We ran r2SCAN meta-GGA on Sr3Au4P2 [C2/m] and found that its mean Bader basin volume (Sr) is 18.4 Å³, its mean Bader basin volume (Au) is 27.7 Å³ and its mean Bader basin volume (P) is 24.7 Å³.
We ran HSE06 + spin-orbit coupling on the In₀.₁₈₇₅Ga₀.₈₁₂₅As₀.₅Sb₀.₅/Hg₀.₃₇₅Zn₀.₃₁₂₅Mg₀.₃₁₂₅S₀.₈₇₅Te₀.₁₂₅ interface grown on InP(110) (remark: this method failed a lab check: barrier for electrons) and found that its electron barrier from the first layer into the second is -0.424 eV.
We ran r2SCAN meta-GGA on Ag2TeSeS2 [Cc] and found that its nearest neighbours (Te–S) is 2.36 Å, its nearest neighbours (Ag–S) is 2.50 Å and its nearest neighbours (Te–Se) is 2.55 Å.
When ScZr₂ [C2/c] is calculated with r2SCAN meta-GGA, the reflectance (450 nm) is 60 %, the reflectance (550 nm) is 60 %, the reflectance (633 nm) is 60 % and the reflectance (650 nm) is 60 %.